formula; space group; theory; result
Sb2P5O16; Pc; r2SCAN; "Sb 5s PDOS per atom integrated over occupied states 1.5; centroid of the occupied Sb 5s PDOS (E_VBM = 0) -6.74 eV; Sb 5p PDOS per atom integrated over occupied states 1.3; centroid of the occupied Sb 5p PDOS (E_VBM = 0) -6.41 eV; P 3p PDOS per atom integrated over occupied states 1.1; centroid of the occupied P 3p PDOS (E_VBM = 0) -6.98 eV"
BaYPt2Ga2; P-3m1; r2SCAN; "Ga 4s PDOS per atom integrated over occupied states 1.4; gallium 4s band centre (filled states only, Fermi level at zero) -6.46 eV; Ga 4p PDOS per atom integrated over occupied states 2.3; gallium 4p band centre (filled states only, Fermi level at zero) -2.65 eV"
La3InSn3; C2/m; r2SCAN; "La 5d PDOS per atom integrated over occupied states 2.2; lanthanum 5d band centre (filled states only, Fermi level at zero) -1.68 eV; La 4f PDOS per atom integrated over occupied states 0.1; lanthanum 4f band centre (filled states only, Fermi level at zero) -1.39 eV; In 5s PDOS per atom integrated over occupied states 1.1; indium 5s band centre (filled states only, Fermi level at zero) -5.78 eV"
BaZnSb2; I4/mmm; r2SCAN+rVV10; "Sb 5p PDOS per atom integrated over occupied states 4.2; antimony 5p band centre (filled states only, Fermi level at zero) -2.38 eV"
Ti3AgC; Pm-3m; r2SCAN; "Ti 3d PDOS per atom integrated over occupied states 2.8; titanium 3d band centre (filled states only, Fermi level at zero) -1.90 eV; Ag 4d PDOS per atom integrated over occupied states 9.7; silver 4d band centre (filled states only, Fermi level at zero) -5.04 eV; C 2p PDOS per atom integrated over occupied states 3.5; carbon 2p band centre (filled states only, Fermi level at zero) -3.59 eV"
Bi2PdO4; I4cm; r2SCAN; "O 2p PDOS per atom integrated over occupied states 4.8; oxygen 2p band centre (filled states only, Fermi level at zero) -4.94 eV"
La12MgNi6; Im-3; r2SCAN; "La 5d PDOS per atom integrated over occupied states 2.3; lanthanum 5d band centre (filled states only, Fermi level at zero) -1.51 eV; La 4f PDOS per atom integrated over occupied states 0.2; lanthanum 4f band centre (filled states only, Fermi level at zero) -1.40 eV; Ni 3d PDOS per atom integrated over occupied states 8.8; nickel 3d band centre (filled states only, Fermi level at zero) -2.10 eV"
Zn4P6N12S; I-43m; r2SCAN; "S 3p PDOS per atom integrated over occupied states 5.2; centroid of the occupied S 3p PDOS (E_VBM = 0) -2.06 eV"
ZnCr2F12; P-1; r2SCAN+U+rVV10; "Zn 3d PDOS per atom integrated over occupied states 9.9; centroid of the occupied Zn 3d PDOS (E_VBM = 0) -3.23 eV; Cr 3d PDOS per atom integrated over occupied states 3.6; centroid of the occupied Cr 3d PDOS (E_VBM = 0) -4.51 eV; F 2p PDOS per atom integrated over occupied states 5.4; centroid of the occupied F 2p PDOS (E_VBM = 0) -3.14 eV"
V3Co4Ga; P4/mmm; r2SCAN; "V 3d PDOS per atom integrated over occupied states 3.9; vanadium 3d band centre (filled states only, Fermi level at zero) -2.11 eV; Co 3d PDOS per atom integrated over occupied states 7.8; cobalt 3d band centre (filled states only, Fermi level at zero) -2.43 eV; Ga 4s PDOS per atom integrated over occupied states 1.2; gallium 4s band centre (filled states only, Fermi level at zero) -7.85 eV"
Cs3Bi2F9; P321; r2SCAN; "Cs 5p PDOS per atom integrated over occupied states 6.0; centroid of the occupied Cs 5p PDOS (E_VBM = 0) -6.48 eV; Bi 6s PDOS per atom integrated over occupied states 1.8; centroid of the occupied Bi 6s PDOS (E_VBM = 0) -7.54 eV; Bi 6p PDOS per atom integrated over occupied states 1.0; centroid of the occupied Bi 6p PDOS (E_VBM = 0) -4.16 eV"
C7H7BrN2O; P-1; r2SCAN+rVV10; "N 2p PDOS per atom integrated over occupied states 3.2; centroid of the occupied N 2p PDOS (E_VBM = 0) -6.32 eV; Br 4p PDOS per atom integrated over occupied states 5.7; centroid of the occupied Br 4p PDOS (E_VBM = 0) -0.30 eV"
AgAu2Zn2; P4/mbm; r2SCAN; "Ag 4d PDOS per atom integrated over occupied states 9.9; silver 4d band centre (filled states only, Fermi level at zero) -4.63 eV; Au 5d PDOS per atom integrated over occupied states 9.8; gold 5d band centre (filled states only, Fermi level at zero) -5.10 eV; Zn 3d PDOS per atom integrated over occupied states 10; zinc 3d band centre (filled states only, Fermi level at zero) -7.73 eV"
La4GeSbS2; P2/m; r2SCAN+rVV10; "La 5d PDOS per atom integrated over occupied states 2.0; La 4f PDOS per atom integrated over occupied states 0.2; lanthanum 4f band centre (filled states only, Fermi level at zero) -1.98 eV; Ge 4s PDOS per atom integrated over occupied states 1.4; germanium 4s band centre (filled states only, Fermi level at zero) -7.51 eV; Ge 4p PDOS per atom integrated over occupied states 3.0"
FrNaCdSe2; I-4m2; r2SCAN+rVV10; "Cd 4d PDOS per atom integrated over occupied states 10; centroid of the occupied Cd 4d PDOS (E_VBM = 0) -7.83 eV; Se 4p PDOS per atom integrated over occupied states 5.2; centroid of the occupied Se 4p PDOS (E_VBM = 0) -1.18 eV"
La8Ag2Ga; C2/m; r2SCAN; "Ga 4s PDOS per atom integrated over occupied states 1.2; gallium 4s band centre (filled states only, Fermi level at zero) -5.95 eV; Ga 4p PDOS per atom integrated over occupied states 2.1; gallium 4p band centre (filled states only, Fermi level at zero) -1.45 eV"
Sc3Nb3Ru10B4; Amm2; r2SCAN; "B 2p PDOS per atom integrated over occupied states 2.4; boron 2p band centre (filled states only, Fermi level at zero) -4.00 eV"
Ca5Zn4; C2/m; r2SCAN; "Zn 3d PDOS per atom integrated over occupied states 10; zinc 3d band centre (filled states only, Fermi level at zero) -7.31 eV"
Sr8As3PBr4; R-3m; r2SCAN+rVV10; "Br 4p PDOS per atom integrated over occupied states 5.7; centroid of the occupied Br 4p PDOS (E_VBM = 0) -4.52 eV"
TaCoRh; P63/mmc; r2SCAN; "Ta 5d PDOS per atom integrated over occupied states 3.9; tantalum 5d band centre (filled states only, Fermi level at zero) -3.28 eV; Co 3d PDOS per atom integrated over occupied states 7.9; cobalt 3d band centre (filled states only, Fermi level at zero) -2.26 eV; Rh 4d PDOS per atom integrated over occupied states 8.2; rhodium 4d band centre (filled states only, Fermi level at zero) -3.45 eV"
Ag2Po; P21/c; r2SCAN; "Ag 4d PDOS per atom integrated over occupied states 9.9; silver 4d band centre (filled states only, Fermi level at zero) -4.55 eV; Po 6p PDOS per atom integrated over occupied states 4.6; polonium 6p band centre (filled states only, Fermi level at zero) -2.87 eV"
Au7In2Ge2; C2/m; r2SCAN; "Au 5d PDOS per atom integrated over occupied states 9.6; gold 5d band centre (filled states only, Fermi level at zero) -4.80 eV; In 5s PDOS per atom integrated over occupied states 1.4; indium 5s band centre (filled states only, Fermi level at zero) -5.59 eV; In 5p PDOS per atom integrated over occupied states 2.1; indium 5p band centre (filled states only, Fermi level at zero) -4.16 eV"
BaZnGe; P63/mmc; r2SCAN; "Ba 5p PDOS per atom integrated over occupied states 6.0; barium 5p band centre (filled states only, Fermi level at zero) -13.83 eV; Zn 3d PDOS per atom integrated over occupied states 10; zinc 3d band centre (filled states only, Fermi level at zero) -7.41 eV; Ge 4s PDOS per atom integrated over occupied states 1.7; germanium 4s band centre (filled states only, Fermi level at zero) -8.12 eV"
C6H18AsCl2NSi2; P-1; r2SCAN+rVV10; "N 2p PDOS per atom integrated over occupied states 4.4; centroid of the occupied N 2p PDOS (E_VBM = 0) -3.20 eV; H 1s PDOS per atom integrated over occupied states 0.7; centroid of the occupied H 1s PDOS (E_VBM = 0) -5.03 eV; Si 3p PDOS per atom integrated over occupied states 1.7; centroid of the occupied Si 3p PDOS (E_VBM = 0) -3.88 eV"
CePt2In7; I4/mmm; r2SCAN; "Ce 5d PDOS per atom integrated over occupied states 2.6; cerium 5d band centre (filled states only, Fermi level at zero) -2.35 eV; Ce 4f PDOS per atom integrated over occupied states 1.1; cerium 4f band centre (filled states only, Fermi level at zero) -0.36 eV; Pt 5d PDOS per atom integrated over occupied states 9.0; platinum 5d band centre (filled states only, Fermi level at zero) -3.51 eV"
MnFePt6; P4/mmm; r2SCAN; "Mn 3d PDOS per atom integrated over occupied states 5.5; manganese 3d band centre (filled states only, Fermi level at zero) -2.92 eV; Fe 3d PDOS per atom integrated over occupied states 6.4; iron 3d band centre (filled states only, Fermi level at zero) -4.22 eV; Pt 5d PDOS per atom integrated over occupied states 9.0; platinum 5d band centre (filled states only, Fermi level at zero) -3.58 eV"
CsRb2CeI8; P2/m; r2SCAN+rVV10; "Cs 5p PDOS per atom integrated over occupied states 6.0; cesium 5p band centre (filled states only, Fermi level at zero) -8.11 eV; Rb 4p PDOS per atom integrated over occupied states 6.0; rubidium 4p band centre (filled states only, Fermi level at zero) -10.62 eV; Ce 5d PDOS per atom integrated over occupied states 2.1"
Y2Ir3Ga9; Cmcm; r2SCAN; "Ga 4p PDOS per atom integrated over occupied states 2.1; gallium 4p band centre (filled states only, Fermi level at zero) -3.94 eV"
Ti6NbGa5; Immm; r2SCAN; "Ga 4p PDOS per atom integrated over occupied states 2.4; gallium 4p band centre (filled states only, Fermi level at zero) -2.99 eV"
Mg6IrPd5; Cmmm; r2SCAN; "Ir 5d PDOS per atom integrated over occupied states 8.7; iridium 5d band centre (filled states only, Fermi level at zero) -2.26 eV; Pd 4d PDOS per atom integrated over occupied states 9.6; palladium 4d band centre (filled states only, Fermi level at zero) -3.30 eV"
TaIr3Ga2; P4/mmm; r2SCAN; "Ga 4p PDOS per atom integrated over occupied states 2.2; gallium 4p band centre (filled states only, Fermi level at zero) -5.28 eV"
ScZr2NiCu2In3; Amm2; r2SCAN; "Cu 3d PDOS per atom integrated over occupied states 9.6; copper 3d band centre (filled states only, Fermi level at zero) -3.42 eV; In 5s PDOS per atom integrated over occupied states 1.2; indium 5s band centre (filled states only, Fermi level at zero) -6.23 eV; In 5p PDOS per atom integrated over occupied states 2.5; indium 5p band centre (filled states only, Fermi level at zero) -2.82 eV"